Computed values

r²SCAN predicts that Na on Mg's site next to interstitial H in MgO (Fm-3m) has a binding energy E$_{b}$ for Na$_\text{Mg}$[-1] + H$_\text{i}$[+1] → (Na$_\text{Mg}$-H$_\text{i}$)[0] (isolated defects minus complex) of 0.85 eV and a binding energy E$_{b}$ for Na$_\text{Mg}$[-1] + H$_\text{i}$[-1] → (Na$_\text{Mg}$-H$_\text{i}$)[-2] (isolated defects minus complex) of -0.29 eV.
rev-vdW-DF2 predicts that Ta$_{2}$AlSe$_{2}$ (R-3m) has a formation energy of -0.4 eV atom⁻¹.
r²SCAN predicts that Zr$_{2}$AgGa$_{3}$ (Cm) has a n(Ga 4p) per atom summed over filled states of 2.4 and a centroid of the occupied Ga 4p PDOS (E$_{F}$ = 0) of -3.24 eV.
PBEsol gives HgAlAsSe (R3m) a C$_{33}$ of 118.2 GPa, a C$_{44}$ of 22.96 GPa, a Poisson's ratio from the Hill-averaged bulk and shear moduli of 0.317, a longitudinal sound speed in the polycrystalline material of 3.895 km s⁻¹, a transverse acoustic velocity v$_{T}$ in polycrystalline form of 2.015 km s⁻¹ and a Θ$_{D}$ (elastic) of 228.4 K.
r²SCAN predicts that TaO (Pm-3m) has a formation energy of -2.2 eV atom⁻¹.
r2SCAN + SOC gives Ag$_{6}$SbAsS$_{6}$ (R3) an intrinsic a-axis conductivity normalised by the relaxation time τ at 600 K of 3.4e-05 ×10¹⁸ per Ω m s, an intrinsic a-axis conductivity normalised by the relaxation time τ at 900 K of 0.0035 ×10¹⁸ per Ω m s, a σ$_{c}$/τ (undoped, 600 K) of 2.5e-05 ×10¹⁸ per Ω m s and a σ$_{c}$/τ (undoped, 900 K) of 0.0026 ×10¹⁸ per Ω m s.
HSE06 + SOC gives hole transport in Mg$_{2}$ScO$_{2}$(BO$_{3}$) (Pbam) a largest ratio of power factor to scattering time at 300 K of 10 ×10¹⁰ W/(m K² s), a largest ratio of power factor to scattering time at 600 K of 18 ×10¹⁰ W/(m K² s) and a largest ratio of power factor to scattering time at 900 K of 24 ×10¹⁰ W/(m K² s).
LDA gives Zn substituting for Mg in Ba3MgO (Pm-3m) (1 in 8) a N(E) within ~0.4 eV of E$_{F}$ of 0.882 states/eV per atom.